CrMnRuSb (space group F-43m) by r²SCAN + SOC => orbital moment μ_L of Cr for spins parallel to the a axis -0.003 μ_B, orbital moment μ_L of Mn for spins parallel to the a axis 0.013 μ_B, orbital moment μ_L of Ru for spins parallel to the a axis 0.020 μ_B
IrCrHf2 (space group P4/mmm) by r²SCAN + SOC => μ_orb of Cr (spins ∥ c) -0.038 μ_B, orbital moment μ_L of Cr for spins parallel to the a axis -0.046 μ_B, orbital moment μ_L of Ir for spins parallel to the a axis 0.011 μ_B
Ca3Mn2O6 (space group I4/mmm) by r²SCAN + SOC => μ_orb of Mn (spins ∥ c) -0.023 μ_B
Co8CrHf3 (space group R3m) by r²SCAN + SOC => μ_orb of Cr (spins ∥ c) -0.035 μ_B, orbital moment μ_L of Cr for spins parallel to the a axis -0.034 μ_B
Cu2Pd6Fe (space group C2/m) by r²SCAN + SOC => orbital moment μ_L of Cu for b-axis magnetisation 0.003 μ_B
VPN3 (space group Amm2) by r²SCAN + SOC => orbital moment μ_L of V for spins parallel to the a axis -0.009 μ_B, μ_orb of V (spins ∥ c) -0.012 μ_B
CuIrCoTa (space group F-43m) by r²SCAN + SOC => μ_orb of Co (spins ∥ c) 0.064 μ_B, orbital moment μ_L of Co for spins parallel to the a axis 0.057 μ_B
InZrRh2 (space group Fm-3m) by r²SCAN + SOC => orbital moment μ_L of Rh for spins parallel to the a axis 0.007 μ_B
VNiP (space group P-62m) by r²SCAN + SOC => V orbital moment for magnetization along [210] -0.009 μ_B, orbital moment μ_L of V for b-axis magnetisation -0.009 μ_B
RuNi3V2 (space group Cmmm) by r²SCAN + SOC => orbital moment μ_L of V for b-axis magnetisation -0.007 μ_B, μ_orb of V (spins ∥ c) -0.008 μ_B
Ni2ScB2 (space group I4/mmm) by r²SCAN + SOC => μ_orb of Ni (spins ∥ c) 0.004 μ_B, orbital moment μ_L of Ni for spins parallel to the a axis 0.004 μ_B
CrGeWO6 (space group P42nm) by r²SCAN + SOC => μ_orb of Cr (spins ∥ c) -0.034 μ_B, μ_orb of W (spins ∥ c) -0.128 μ_B, orbital moment μ_L of Cr for spins parallel to the a axis -0.026 μ_B, orbital moment μ_L of W for spins parallel to the a axis -0.097 μ_B
SnMnTi (space group P63/mmc) by r²SCAN + SOC => μ_orb of Ti (spins ∥ c) -0.019 μ_B
Na2MnCO7P (space group P21/m) by r²SCAN + SOC => orbital moment μ_L of Mn for spins parallel to [1 0 −0.30] -0.022 μ_B
NiPt9Sn2 (space group P4/mmm) by r²SCAN + SOC => orbital moment μ_L of Ni for spins parallel to the a axis 0.049 μ_B
V5CoRu6 (space group Cmmm) by r²SCAN + SOC => orbital moment μ_L of Co for spins parallel to the a axis 0.075 μ_B, μ_orb of Co (spins ∥ c) 0.077 μ_B